{"formula": "zirconium sulfide (Zr₂S₅)", "sg": "Cmcm", "xc": "r²SCAN+rVV10", "magnetic moment [μ_B/atom]": 0.00}
{"formula": "Mg-Ta-Co compound MgTaCo₂", "sg": "Fm-3m", "case": "on the lattice of MgTaIr2", "xc": "MN12-SX", "magnetic moment [μ_B/atom]": 0.41}
{"formula": "praseodymium chromium fluoride (PrCrF₆)", "sg": "Fm-3m", "xc": "r²SCAN+U", "remark": "4f moments left out", "magnetic moment [μ_B/atom]": 0.00}
{"formula": "ZrTaSiBO8", "sg": "I-4m2", "xc": "DFT (r2SCAN)", "magnetic moment [μ_B/atom]": 0.00}
{"formula": "europium bismuth vanadium oxide (EuBi₃V₄O₁₆)", "sg": "P-4m2", "xc": "DFT (r2SCAN)", "magnetic moment [μ_B/atom]": 0.25}
{"formula": "cesium zinc gallium arsenide (CsZnGaAs₂)", "sg": "Pnma", "xc": "HSE06+D3", "magnetic moment [μ_B/atom]": 0.00}
{"formula": "Ni2HfGa", "sg": "Fm-3m", "xc": "r²SCAN+D4", "magnetic moment [μ_B/atom]": 0.00}
{"formula": "Ti-Fe-Pt compound Ti₂FePt₉", "sg": "P4/mmm", "xc": "hybrid DFT (HSE06)", "remark": "not the ground state", "magnetic moment [μ_B/atom]": 0.45}
{"formula": "VP₂S₆", "sg": "R3", "xc": "HSE06+D3(BJ)", "magnetic moment [μ_B/atom]": 0.11}
{"formula": "YFe2Ge2", "sg": "I4/mmm", "xc": "DFT (PBEsol)", "magnetic moment [μ_B/atom]": 0.26}
{"formula": "LiUF5", "sg": "I41/a", "xc": "r²SCAN+rVV10", "remark": "the magnetic order is undecided", "magnetic moment [μ_B/atom]": 0.29}
{"formula": "scandium nickel arsenide (ScNi₄As₂)", "sg": "P4₂/mnm", "xc": "DFT (r2SCAN)", "magnetic moment [μ_B/atom]": 0.00}
{"formula": "CrSe₇F₄₈", "sg": "R-3", "xc": "HSE06+D3", "magnetic moment [μ_B/atom]": 0.00}
{"formula": "Zn2NiSeO6", "sg": "C2/c", "xc": "r²SCAN+U", "magnetic moment [μ_B/atom]": 0.20}
{"formula": "Ac2MnN4", "sg": "P21/m", "xc": "DFT (r2SCAN)", "magnetic moment [μ_B/atom]": 0.14}
{"formula": "ordered Ta₀.₂Nb₀.₈Mn", "sg": "P4/mmm", "case": "(110)-oriented surface, 8.6 Å film", "xc": "DFT (r2SCAN)", "magnetic moment [μ_B/atom]": 0.49}
{"formula": "vanadium bismuth oxide (VBiO₃)", "sg": "Pm-3m", "xc": "LDA (VWN)", "remark": "not the ground state", "magnetic moment [μ_B/atom]": 0.00}
{"formula": "scandium iron boride (ScFe₄B)", "sg": "P6/mmm", "xc": "DFT (r2SCAN)", "magnetic moment [μ_B/atom]": 1.38}
{"formula": "strontium yttrium titanium oxide (SrYTi₂O₆)", "sg": "Pc", "xc": "r²SCAN+U", "magnetic moment [μ_B/atom]": 0.10}
{"formula": "Ti-Cr-Fe-Al compound TiCrFeAl", "sg": "F-43m", "xc": "DFT (r2SCAN)", "magnetic moment [μ_B/atom]": 0.75}
{"formula": "manganese hafnium titanium nitride (MnHfTi₄N₅)", "sg": "P4/nmm", "xc": "DFT (PBEsol)", "remark": "the magnetic order is undecided", "magnetic moment [μ_B/atom]": 0.02}
{"formula": "Mn-Cu-Zn compound MnCu₈Zn₂", "sg": "P-1", "xc": "DFT (r2SCAN)", "magnetic moment [μ_B/atom]": 0.00}
{"formula": "magnesium vanadium fluoride (Mg₂VF₆)", "sg": "P4₂/mnm", "xc": "r²SCAN+U", "magnetic moment [μ_B/atom]": 0.33}
{"formula": "Fe-Ga compound Fe₇Ga", "sg": "Fm-3m", "xc": "PBEsol+SOC", "magnetic moment [μ_B/atom]": 2.12}
{"formula": "cesium vanadium chloride (CsVCl₃)", "sg": "P6₃/mmc", "case": "+0.5% biaxial strain in the (0001) plane", "xc": "N12", "remark": "doubtful: the run may have ended in a false, metastable or unconverged electronic or spin state", "magnetic moment [μ_B/atom]": 0.45}
{"formula": "Cr3CN", "sg": "Cmcm", "xc": "DFT (r2SCAN)", "magnetic moment [μ_B/atom]": 0.00}
{"formula": "VPd12Ag3", "sg": "P4/mmm", "xc": "DFT (r2SCAN)", "magnetic moment [μ_B/atom]": 0.00}
{"formula": "YCo₂CP", "sg": "Cmcm", "xc": "DFT (r2SCAN)", "magnetic moment [μ_B/atom]": 0.00}
{"formula": "Au-Ni compound Au₃Ni₅", "sg": "I-4m2", "case": "spins ferromagnetic", "xc": "DFT (PBEsol)", "magnetic moment [μ_B/atom]": 0.29}
{"formula": "Ba4Lu4HfO12", "sg": "P-3", "xc": "DFT (r2SCAN)", "magnetic moment [μ_B/atom]": 0.00}
{"formula": "Sc-Zr-Ni compound ScZr₅Ni₆", "sg": "Immm", "xc": "DFT (r2SCAN)", "magnetic moment [μ_B/atom]": 0.00}
{"formula": "Mn2Co3Tl", "sg": "Cmmm", "xc": "BEEF-vdW", "magnetic moment [μ_B/atom]": 1.56}